First-principles data

| crystal | symmetry | method | result |
|---|---|---|---|
| Sn3Ti5P | P63/mcm | r²SCAN | minimum Ti–P interatomic distance 2.46 Å; first-neighbor distance r(Ti–Ti) 2.78 Å; minimum Ti–Sn interatomic distance 2.85 Å |
| Zr5YO12 | P1 | r²SCAN | minimum Zr–O interatomic distance 2.00 Å; minimum Y–O interatomic distance 2.23 Å |
| Pt3Ti | Pmmn | r²SCAN | first-neighbor distance r(Pt–Pt) 2.73 Å; minimum Ti–Pt interatomic distance 2.75 Å |
| Zn5RhHf6 | Immm | r²SCAN | minimum Hf–Zn interatomic distance 2.82 Å; minimum Hf–Rh interatomic distance 2.83 Å |
| In2Pt9Ni | P4/mmm | r²SCAN | minimum Ni–Pt interatomic distance 2.71 Å; first-neighbor distance r(Pt–Pt) 2.71 Å; minimum Pt–In interatomic distance 2.81 Å |
| Ta2MoMn | Pmma | r²SCAN | minimum Ta–Mn interatomic distance 2.61 Å; minimum Ta–Mo interatomic distance 2.72 Å |
| La2ScPt2 | P4/mbm | r²SCAN | minimum La–Pt interatomic distance 2.96 Å; minimum Sc–Pt interatomic distance 2.97 Å |
| SnNiSe | Pca21 | r²SCAN | minimum Ni–Se interatomic distance 2.42 Å; minimum Ni–Sn interatomic distance 2.58 Å |
| Pb2I3Br | P63mc | r²SCAN+rVV10 | minimum Pb–Br interatomic distance 3.05 Å; minimum Pb–I interatomic distance 3.23 Å |
| BiZnInS4 | Imma | r²SCAN | minimum Zn–S interatomic distance 2.36 Å; minimum In–S interatomic distance 2.64 Å; minimum Bi–S interatomic distance 2.78 Å |
| Pd7P3 | R-3 | r²SCAN | minimum Pd–P interatomic distance 2.30 Å |
| NaSn2Cl5 | Pnnm | r²SCAN+rVV10 | minimum Sn–Cl interatomic distance 2.56 Å; minimum Na–Cl interatomic distance 2.77 Å |